Nb$_4$C$_2$PBr$_2$ (R3m)
functional: r2SCAN+rVV10
unit cell volume (hexagonal axes, Z = 3): 437.7 Å³

InGa2AsP2 (Cc)
functional: PET-OMat-S (machine-learned potential)
unit cell volume (Z = 4): 564.1 Å³

Pd2SnBi2 (P21/m)
functional: r2SCAN+rVV10
cell volume V (20 atoms): 454.8 Å³

AlGa$_3$Te$_2$SeS (P3m1)
functional: PET-OMAD-S+D3(BJ) (machine-learned potential)
conventional cell volume: 199.3 Å³
number of formula units Z: 1

CuScF$_4$ (R$\bar{3}$m)
functional: PBEsol
conventional cell volume (hexagonal axes, 18 atoms): 207.9 Å³

titanium (P6/mmm)
functional: GFN1-xTB (tight binding)
volume of the unit cell (3 atoms): 54.64 Å³

Ti$_2$CN (R$\bar{3}$m)
functional: LDA
cell volume V (hexagonal axes): 112.6 Å³
number of formula units Z: 3
volume per atom: 9.381 Å³

KAlF4 (P4/mbm)
functional: PBEsol
cell volume (12 atoms): 157.3 Å³

barium disilicide (P4$_3$32)
functional: r2SCAN
cell volume V: 305.6 Å³
number of formula units Z: 4

Nb8CuNi3Ga12 (R-3m)
functional: PET-OMat-S (machine-learned potential)
unit cell volume (hexagonal axes, Z = 3): 1080 Å³
volume per atom: 14.99 Å³

ordered Ge$_{0.5}$Si$_{0.5}$O$_2$ (F$\bar{4}$3m)
functional: PBE
volume of the unit cell: 461.3 Å³
number of atoms in the cell: 24
volume per atom: 19.22 Å³

Ga$_{10}$P$_8$SbAs (Pm)
functional: PET-MAD-S 1.6+D3(BJ) (machine-learned potential)
unit cell volume: 418.5 Å³
number of formula units Z: 1
volume per atom: 20.92 Å³

antiperovskite Ca$_3$SnO
functional: PBEsol
conventional cell volume: 109.1 Å³
number of formula units Z: 1

Mn$_3$SiO$_8$ (Immm)
functional: r2SCAN+U
conventional cell volume: 212.9 Å³
number of formula units Z: 2
volume per atom: 8.870 Å³

BaSr5SO3Te2 (Cm)
functional: GAM
unit cell volume (24 atoms): 664.1 Å³

Ta$_2$RuN$_3$ (P$\bar{6}$)
functional: PBEsol
unit cell volume: 66.55 Å³
number of formula units Z: 1

Mg$_7$Nb$_{18}$O$_{36}$ (Pm)
functional: r2SCAN
cell volume: 710.0 Å³
number of formula units Z: 1

ZnBeSi$_2$N$_4$ (I$\bar{4}$)
functional: HSE06
conventional cell volume (Z = 2): 148.2 Å³

silica (I4/mmm)
functional: non-SCC DFTB (tight binding)
cell volume: 400.4 Å³
number of atoms in the cell: 24

LaRhGe$_3$ (I4mm)
functional: optB88-vdW
unit cell volume (10 atoms): 209.2 Å³
volume per atom: 20.92 Å³

In$_3$Ga$_2$AlAs$_6$ (P3m1)
functional: PBEsol
cell volume V: 305.5 Å³
number of formula units Z: 1

GdNi$_2$Ga$_9$ (P6/mmm)
functional: PBE+U
volume of the conventional unit cell (Z = 1): 210.6 Å³

Rh$_4$Fe (R$\bar{3}$m)
functional: r2SCAN
remark: doubtful
unit cell volume (hexagonal axes): 202.6 Å³
number of atoms in the cell: 15

B2 RhGa (Pm$\bar{3}$m)
functional: optB86b-vdW
cell volume (2 atoms): 27.48 Å³